With r2SCAN, we obtain for trigonal KTiTe2 [P-3m1] (remark: the magnetic order is undecided) a total magnetic moment per atom of 0.25 Bohr magnetons per atom.
With r2SCAN, we obtain for orthorhombic Ca3Ag3Zn2 [Cmcm] an unscreened free-carrier plasma energy ħω_p of 3.94 eV, a minimum principal-axis bare plasma energy ħω_p,min of 2.75 eV, a lowest plasmon energy of 8.94 eV, a Q_LSP (−ε′/ε″) at 633 nm of 1.1, a total solar absorptance of an opaque surface of 25 % and a visible light transmission (VLT) through a 10 nm film of 36 %.
Calculations on monoclinic LaCuSe2 [P21/c] with r2SCAN yield a per-axis rms displacement of La atoms from equilibrium at 298 K of 0.091 Å, a per-axis rms displacement of Cu atoms from equilibrium at 298 K of 0.132 Å and a per-axis rms displacement of Se atoms from equilibrium at 298 K of 0.092 Å.
Calculations on LaMgAl4 [P6/mmm] with r2SCAN yield a La 5d orbital occupancy per atom of 2.5, a lanthanum 5d band centre (filled states only, Fermi level at zero) of -1.93 eV, a La 4f orbital occupancy per atom of 0.1, a lanthanum 4f band centre (filled states only, Fermi level at zero) of -1.40 eV, an Al 3p orbital occupancy per atom of 2.3 and an aluminum 3p band centre (filled states only, Fermi level at zero) of -2.92 eV.
With r2SCAN, we obtain for tetragonal YRu2As2 [I4/mmm] an electronic DOS at the Fermi energy of 0.41 per eV per atom.
Calculations on LiPr2IrO6 [P21/c] with r2SCAN yield a single-crystal elastic constant C11 of 185 GPa, a single-crystal elastic constant C12 of 92.0 GPa, a single-crystal elastic constant C13 of 91.1 GPa, a single-crystal elastic constant C22 of 128 GPa, a single-crystal elastic constant C23 of 91.0 GPa and a single-crystal elastic constant C33 of 218 GPa.
Calculations on Tl2O3 [R-3c] with r2SCAN yield a phonon MFP at 50% of cumulative κ_L at 300 K from the Boltzmann transport equation with r2SCAN of 48.1 nm and a 4-phonon to total scattering rate ratio for heat-carrying modes (phonon BTE, r2SCAN, 300 K) of 6.6 %.
With r²SCAN+U, we obtain for tetragonal CoZrSbO6 [P42nm] an rms thermal displacement of Co atoms parallel to c at 298 K of 0.057 Å, a root mean square atomic displacement (Co, ⊥ c, 298 K) of 0.070 Å, an rms thermal displacement of Zr atoms parallel to c at 298 K of 0.058 Å, a root mean square atomic displacement (Zr, ⊥ c, 298 K) of 0.070 Å, an rms thermal displacement of Sb atoms parallel to c at 298 K of 0.051 Å and a root mean square atomic displacement (Sb, ⊥ c, 298 K) of 0.056 Å.
With r2SCAN, we obtain for hexagonal La3Rh2IrSn3 [P-62m] a shear modulus of 33.3 GPa, a Young's modulus of elasticity of 90.1 GPa, a Poisson ratio (ν) of 0.35, a volumetric mass density of 9.36 g/cm³, a B of 103 GPa and a universal anisotropic index of 0.45.
With r2SCAN, we obtain for RbTcF6 [R-3m] a J_s of 0.18 T.
Calculations on tetragonal NaCuSe [P4/nmm] with r2SCAN yield an average frequency weighted by the Na partial VDOS of 164 cm⁻¹, an average frequency weighted by the Cu partial VDOS of 81 cm⁻¹ and an average frequency weighted by the Se partial VDOS of 130 cm⁻¹.
With r²SCAN+D3(BJ), we obtain for orthorhombic NbMoS4 [Amm2] a mean density of states in a window of roughly ±0.2 eV centred on E_F of 0.442 states/eV per atom.
Calculations on trigonal HfTiNi3CuGa2 [P3m1] (2:2 superlattice) with PET-OMat-S (machine-learned potential) yield a volume of 14.1 Å³/atom.
With PBEsol, we obtain for La2Ir [P-3m1] a room-temperature resistivity of 34.7 micro-ohm cm.
With r2SCAN, we obtain for orthorhombic ordered Mg0.5Zn0.5Ag [Imm2] a theoretical E_gap of 0.00 eV.
Calculations on monoclinic La3Al15Hf5O37 [Cc] with MACE-MPA-0 (machine-learned potential) yield a modulus of rigidity (Hill average) of 63.27 GPa, an isotropic Young's modulus in the Voigt–Reuss–Hill (VRH) scheme of 162.5 GPa, a VRH Poisson's ratio of 0.284, a polycrystalline longitudinal elastic wave velocity v_l of 6.103 km s⁻¹, a transverse sound velocity v_t of the polycrystalline aggregate of 3.351 km s⁻¹ and an elastic Debye temperature θ_D of 495.2 K.